Simulation summary

r2SCAN meta-GGA run on BaLa2(Te3O8)(TeO3)2 in C2/c finished: gap slope with pressure = -67.7 meV/GPa, computed gap slope with log volume = 3.22 eV, computed least direct gap slope with log volume = 2.89 eV, hydrostatic bulk modulus = 47.5 GPa
DFT (PBEsol) run on ordered Mg0.25Cd0.75S0.25Te0.75 in R3m finished: lowest optical phonon at the zone centre (negative if imaginary) = 23.80 cm⁻¹
r2SCAN meta-GGA run on CaInAl in Pnma finished: field gradient Vzz (Ca) = 0.51 ×10²¹ V/m², field gradient's asymmetry (Ca) = 0.38, quadrupole coupling size (Ca) = 0.503 MHz, highest NQR line (Ca) = 0.106 MHz, field gradient Vzz (In) = 3.79 ×10²¹ V/m², field gradient's asymmetry (In) = 0.34
r²SCAN with spin–orbit coupling run on MnAu8Zn2 in C2/m finished: magnetic anisotropy constant = 0.28 MJ/m³, magnetic anisotropy energy = 0.32 meV per magnetic atom, magnetic anisotropy field = 2.4 T, magnetic hardness parameter = 2.05, bound on the energy product = 16 kJ/m³, spin magnetisation = 0.29 T
DD-RSH-CAM run on CaZnOS in P63mc, Va(Zn) defect (remark: further charges may be stable) finished: transition level above valence band (-1/-2) = 2.42 eV, transition level below conduction band (-1/-2) = 2.55 eV
HSE06 hybrid DFT run on BePO2N in Cc finished: computed band gap = 8.0 eV
PET-MAD-S 1.6 (machine-learned potential) run on CaAg2Ga3 in P6/mmm finished: lowest optical phonon at the zone centre (negative if imaginary) = 23.52 cm⁻¹
mTASK run on Ni3Cu (1 0 0) in Imm2, slab thickness = 7.4 Å finished: density of states within about 0.2 eV of the Fermi level = 0.866 states/eV per atom, spin polarisation near the Fermi level = -72.44 %, largest spin moment on one atom = 0.874 μB
r2SCAN meta-GGA run on MgPo in Fm-3m finished: shear modulus = 29 GPa, Young's modulus = 70 GPa
r2SCAN meta-GGA run on FeSbTe in P21/c finished: magnetic moment = 0.0 μB/atom
GW (G₀W₀@r²SCAN) run on CdZnTe2 in P-4m2 finished: computed band gap = 2.1 eV
r²SCAN+rVV10 run on SiC2N4(100) [Pn-3m] on top of BaS(100) [Fm-3m] finished: work of separation = 1.10 J/m², shortest distance across = 2.15 Å, interface dipole = 2.55 eV